{"compound": "FePdSe4", "space_group": "P21/c", "method": "GGA-PBEsol", "volume of the conventional unit cell (Z = 2) [Å³]": 206.7}
{"compound": "TeSe", "space_group": "P63mc", "method": "r²SCAN-L", "unit cell volume [Å³]": 181.4, "number of formula units Z": 2, "volume per atom [Å³]": 45.34}
{"compound": "triclinic ordered Al0.5Ga1.5Te5", "space_group": "P1, no. 1", "method": "PET-OMAD-S+D3(BJ) (machine-learned potential)", "cell volume (14 atoms) [Å³]": 394.9}
{"compound": "monoclinic SnHgAg2SeS3", "space_group": "Cm, no. 8", "method": "r²SCAN", "volume of the conventional unit cell [Å³]": 407.9, "number of formula units Z": 2}
{"compound": "cubic AlLaO3", "space_group": "Pm-3m", "method": "MACE-MPA-0+D3(BJ) (machine-learned potential)", "cell volume V (Z = 1) [Å³]": 54.40, "volume per atom [Å³]": 10.88}
{"compound": "orthorhombic Ni2W", "space_group": "Immm, no. 71", "method": "r²SCAN", "conventional cell volume (Z = 2) [Å³]": 72.87, "volume per atom [Å³]": 12.14}
{"compound": "tetragonal ZnBeS2", "space_group": "I-42d, no. 122", "method": "r²SCAN", "unit-cell volume (16 atoms) [Å³]": 269.2}
{"compound": "rock-salt cadmium oxide", "method": "r²SCAN+D3(BJ)", "volume of the unit cell (8 atoms) [Å³]": 103.0}
{"compound": "monoclinic Al2Au4Sr3", "space_group": "C2/m, no. 12", "method": "r²SCAN", "volume of the conventional unit cell (Z = 2) [Å³]": 449.3}
{"compound": "tetragonal HfCa6Se6S2", "space_group": "I4/mmm, no. 139", "method": "PET-OMAD-S (machine-learned potential)", "volume of the conventional unit cell (30 atoms) [Å³]": 767.8}
{"compound": "rhombohedral Ti3NaK2Se8", "space_group": "R-3m, no. 166", "method": "r²SCAN", "cell volume V (hexagonal axes, Z = 3) [Å³]": 1156}
{"compound": "monoclinic MnMgY2O6", "space_group": "P21/c, no. 14", "method": "r²SCAN+U", "unit cell volume (Z = 2) [Å³]": 217.6}
{"compound": "orthorhombic Bi2Sc4AsTe", "space_group": "Cmmm, no. 65", "method": "SG4", "cell volume V [Å³]": 386.3, "number of atoms in the cell": 16, "volume per atom [Å³]": 24.14}
{"compound": "orthorhombic Li2Na2Rb3CsTe4", "space_group": "Fmm2, no. 42", "method": "GGA-PBEsol", "unit cell volume (48 atoms) [Å³]": 1673, "volume per atom [Å³]": 34.86}
{"compound": "Ca3NiAl3Sn2", "space_group": "P-62m", "method": "r²SCAN", "conventional cell volume (Z = 1) [Å³]": 199.8, "volume per atom [Å³]": 22.20}
{"compound": "hexagonal PdCaO3", "space_group": "P6322, no. 182", "method": "SevenNet-l3i5 (machine-learned potential)", "unit cell volume [Å³]": 141.7, "number of atoms in the cell": 10}
{"compound": "trigonal Zr6N6TeS2", "space_group": "P-31m, no. 162", "method": "mBEEF", "unit cell volume [Å³]": 229.6, "number of formula units Z": 1, "volume per atom [Å³]": 15.31}
{"compound": "LiAlCo4Se8", "space_group": "F-43m", "method": "revPBE", "unit cell volume [Å³]": 1092, "number of formula units Z": 4}
{"compound": "rhombohedral bismuth selenide", "space_group": "R-3m, no. 166", "method": "rev-vdW-DF2", "conventional cell volume (hexagonal axes) [Å³]": 435.8, "number of formula units Z": 3}
{"compound": "cubic silver", "space_group": "Im-3m, no. 229", "method": "DFT-LDA", "volume of the conventional unit cell [Å³]": 32.67, "number of atoms in the cell": 2}
{"compound": "monoclinic In2PdAg5Au2", "space_group": "Pm, no. 6", "method": "SevenNet-l3i5 (machine-learned potential)", "volume of the unit cell (Z = 1) [Å³]": 188.9, "volume per atom [Å³]": 18.89}
{"compound": "ScIr2In", "space_group": "P4/mmm", "method": "r²SCAN", "volume of the conventional unit cell (Z = 1) [Å³]": 66.03, "volume per atom [Å³]": 16.51}
{"compound": "Rb2InBiCl6", "space_group": "R3", "method": "r²SCAN", "cell volume V (hexagonal axes, 30 atoms) [Å³]": 1052}
{"compound": "rhombohedral V2PbSrBaO8", "space_group": "R3m, no. 160", "method": "GAM", "unit-cell volume (hexagonal axes, 39 atoms) [Å³]": 621.5}